{"formula": "monoclinic Ag2GeS2Se2Sr", "sg": "No. 5", "xc": "r2SCAN+SOC", "remark": "The undoped crystal's own electrons and holes change the coefficient by 10 μV/K or more up to 10¹⁸ per cm³ at 900 K, and the second set's often at heavier doping and lower temperature too. Those values hang on the gap, and on giving electrons and holes the same relaxation time. r2SCAN usually makes a gap too narrow. HSE06 gives these bands a gap of 1.09 eV", "intrinsic electrical conductivity divided by the relaxation time at 300 K [×10¹⁸ per Ω m s]": 9e-06, "intrinsic electrical conductivity divided by the relaxation time at 600 K [×10¹⁸ per Ω m s]": 0.0088, "intrinsic electrical conductivity divided by the relaxation time at 900 K [×10¹⁸ per Ω m s]": 0.11}
{"formula": "trigonal Gd2MoO9Ra3", "sg": "No. 164", "xc": "r2SCAN shifted to the HSE06 gap", "threshold energy for direct absorption of 1 per micrometer [eV]": 3.29, "computed absorption onset energy minus bandgap [eV]": 0.17, "threshold energy for direct absorption of 10 per micrometer [eV]": 4.28, "coefficient of direct absorption for 589 nm light [per μm]": 0.00, "photovoltaic efficiency limit of a 0.5 μm film from direct optical transitions [%]": 2.2}
{"formula": "tetragonal AlO4Sb", "sg": "No. 109", "xc": "r²SCAN", "elastic modulus c11 [GPa]": 463, "elastic modulus c12 [GPa]": 18.4, "elastic modulus c13 [GPa]": 144, "elastic modulus c33 [GPa]": 492, "elastic modulus c44 [GPa]": 139, "elastic modulus c66 [GPa]": 63.0}
{"formula": "FeSn2", "sg": "I4/mcm", "case": "(101) surface", "xc": "r²SCAN", "WF [eV]": 4.29}
{"formula": "hexagonal LaNiP2Sc (10-10)", "sg": "No. 186", "case": "6.9 Å thick layer", "xc": "MACE-MPA-0 (machine-learned potential)", "surface energy [J m-2]": 1.42}
{"formula": "amorphous O-Hf-Si-N (18.2 at.% Hf, 18.2 at.% Si and 18.2 at.% N, balance O)", "case": "interstitial carbon, site average, EF − EV = 0, C reference: graphite", "xc": "r²SCAN", "remark": "the same calculation in HSE06 failed its lab check in oxides; a learned potential made the glass", "E_f (q = +3) [eV]": -0.12, "E_f (q = +2) [eV]": -0.33, "E_f (q = +1) [eV]": 1.47, "E_f (q = 0) [eV]": 2.97, "E_f (q = -1) [eV]": 5.00, "E_f (q = -2) [eV]": 7.03}
{"formula": "Mn6SiGeC2", "sg": "I-42m", "case": "+3% biaxial strain in the (001) plane", "xc": "r2SCAN+rVV10", "electronic density of states near the Fermi level (within about 0.2 eV) [states/eV per atom]": 0.459, "spin polarization near the Fermi level [%]": -10.09, "maximum atom-resolved spin moment [μ_B]": 3.159, "strain energy per atom [meV atom⁻¹]": 25.19, "mean in-plane stress σ∥ (positive = tensile) [GPa]": 10.65}
{"formula": "Th2Ir2O7", "sg": "Fd-3m", "xc": "r²SCAN", "formation energy from the elements [eV per atom]": -2.38}
{"formula": "PdPtTeO6", "sg": "P-31c", "case": "at 600 K", "xc": "r²SCAN", "Λ_median of heat-carrying phonons [nm]": 34, "median group velocity of heat-carrying phonons [km s⁻¹]": 2.7, "κ-weighted median phonon relaxation time [ps]": 12}
{"formula": "BaSn0.619Ti0.381O3", "sg": "No. 221", "case": "statistically disordered mixed crystal", "xc": "r²SCAN", "formation energy from the elements [eV per atom]": -2.82}
{"formula": "monoclinic GeN2Zn", "sg": "No. 14", "xc": "r²SCAN", "root-mean-square displacement of Zn along one axis at 0 K [Å]": 0.041, "root-mean-square displacement of Ge along one axis at 0 K [Å]": 0.034, "root-mean-square displacement of N along one axis at 0 K [Å]": 0.050}
{"formula": "rhombohedral Ni2PtSn4", "sg": "No. 166", "xc": "r²SCAN", "formation energy from the elements [eV per atom]": -0.31}
{"formula": "monoclinic C10H8O8Zn", "sg": "No. 15", "xc": "r2SCAN+rVV10", "EFG tensor eigenvalue Vzz for Zn [×10²¹ V/m²]": -3.41, "EFG asymmetry (Zn)": 0.19, "absolute value of eQV_zz/h at the zinc nucleus [MHz]": 10.1, "frequency of the uppermost Zn NQR line [MHz]": 3.00}
{"formula": "rhombohedral Fe2Ni7Y3", "sg": "No. 166", "xc": "r²SCAN", "mean Y Bader volume [Å³]": 14.6, "mean Fe Bader volume [Å³]": 12.8, "mean Ni Bader volume [Å³]": 15.0}
{"formula": "orthorhombic BrEuI", "sg": "No. 62", "xc": "r2SCAN+rVV10", "absolute value of eQV_zz/h at the iodine nucleus [MHz]": 147, "frequency of the uppermost I NQR line [MHz]": 44.1, "EFG tensor eigenvalue Vzz for Br [×10²¹ V/m²]": 5.22, "EFG asymmetry (Br)": 0.24, "absolute value of eQV_zz/h at the bromine nucleus [MHz]": 39.0, "frequency of the uppermost Br NQR line [MHz]": 19.7}
{"formula": "rhombohedral Al17La2", "sg": "No. 166", "xc": "r²SCAN", "elastic modulus c11 [GPa]": 124, "elastic modulus c12 [GPa]": 59.9, "elastic modulus c13 [GPa]": 55.5, "elastic modulus c33 [GPa]": 139, "elastic modulus c44 [GPa]": 26.5, "elastic modulus c14 [GPa]": 0.9}
{"formula": "monoclinic B4CuO10Sc2", "sg": "No. 14", "xc": "r²SCAN", "frequency of the highest phonon mode [cm-1]": 1291, "frequency of the highest longitudinal optical (LO) mode at the Γ point [cm-1]": 1274, "phonon band centre [cm-1]": 572, "ΘD from the first moment of the phonon DOS [K]": 1097, "width of the largest phonon bandgap [cm-1]": 0, "zero-point energy [meV atom⁻¹]": 106.4}
{"formula": "tetragonal AuPd3Y2", "sg": "No. 99", "case": "+1.5% [100] uniaxial strain", "xc": "BEEF-vdW", "computed energy gap [eV]": 0.00}
{"formula": "tetragonal Fe7Pd", "sg": "No. 139", "xc": "SevenNet-0 (machine-learned potential)", "volume [Å3/atom]": 12.4}
{"formula": "monoclinic BiHfSe", "sg": "No. 12", "xc": "r2SCAN+rVV10", "mean Bi Bader volume [Å³]": 33.3, "mean Hf Bader volume [Å³]": 15.2, "mean Se Bader volume [Å³]": 29.1}
{"formula": "orthorhombic O6RhRu2", "sg": "No. 60", "xc": "r²SCAN", "magnetization M [μB/atom]": 0.00}
{"formula": "monolayer BiOI/VSe2 interface", "xc": "r2SCAN+rVV10", "work per unit area to rigidly separate the interface [J m-2]": 0.245, "vertical distance between the monolayer and the surface [Å]": 3.54, "work function Φ of the contact [eV]": 5.22}
{"formula": "CsLiZnCl4", "sg": "P21/m", "xc": "r2SCAN+rVV10", "number of 5p electrons per cesium atom in filled states": 6.0, "barycentre of the filled part of the Cs 5p band referenced to the valence band edge Ev [eV]": -6.36, "number of 3d electrons per zinc atom in filled states": 10, "barycentre of the filled part of the Zn 3d band referenced to the valence band edge Ev [eV]": -5.18, "number of 3p electrons per chlorine atom in filled states": 5.7, "barycentre of the filled part of the Cl 3p band referenced to the valence band edge Ev [eV]": -1.56}
{"formula": "tetragonal Ce2MgSi2", "sg": "No. 127", "xc": "r²SCAN", "EFG tensor eigenvalue Vzz for Mg [×10²¹ V/m²]": -0.11, "EFG asymmetry (Mg)": 0.17, "absolute value of eQV_zz/h at the magnesium nucleus [MHz]": 0.529, "frequency of the uppermost Mg NQR line [MHz]": 0.158, "EFG tensor eigenvalue Vzz for Si [×10²¹ V/m²]": -2.94, "EFG asymmetry (Si)": 0.51}
{"formula": "Im-3m Ra(110) on P42/mnm GeO2(100)", "xc": "r2SCAN+rVV10 with HSE06 band edges", "remark": "this method failed a lab check: a barrier's change between two metals on one substrate", "n-SBH [eV]": 0.23, "p-SBH [eV]": 3.52}
{"formula": "trigonal Al2Mg2Se3Te2", "sg": "No. 164", "xc": "rev-vdW-DF2", "volume [Å3/atom]": 26.2}
{"formula": "CeMg2Rh", "sg": "Cmcm", "xc": "r²SCAN", "ρ_calc [g/cm3]": 5.42, "formation energy ΔEcp relative to the most competing phases [meV atom⁻¹]": 14, "atomization energy per atom [eV per atom]": 3.65, "D(EF) [per eV per atom]": 0.95}
{"formula": "orthorhombic La2PSe", "sg": "No. 59", "xc": "r2SCAN+rVV10", "real permittivity ε′ at 633 nm": 4.8, "imaginary part of the dielectric function at 633 nm": 1.1}
{"formula": "tetragonal AgCuZn2", "sg": "No. 123", "xc": "r²SCAN", "ε2^inter(3 eV)": 9.2, "ε2^inter(5 eV)": 4.2}
{"formula": "monoclinic ZrO2", "sg": "P21/c", "case": "Sc on Zr's site next to Y on Zr's site", "xc": "r²SCAN", "remark": "the host may rearrange around Sc_Zr–Y_Zr(0)", "metastable (0/-1) defect level above the top of the valence band [eV]": 0.83}
{"formula": "rhombohedral AgBr6NaSn2", "sg": "No. 146", "xc": "r2SCAN+rVV10 shifted to the HSE06 gap", "ordinary refractive index at 589 nm": 2.32, "refractive index along the c axis at 589 nm": 2.28}
{"formula": "zinc blende BePo", "xc": "r²SCAN", "phonon free energy at 50 K [meV atom⁻¹]": 45, "phonon free energy at 100 K [meV atom⁻¹]": 40, "phonon free energy at 200 K [meV atom⁻¹]": 21, "phonon free energy at 298 K [meV atom⁻¹]": -6, "phonon free energy at 600 K [meV atom⁻¹]": -131, "phonon free energy at 1000 K [meV atom⁻¹]": -354}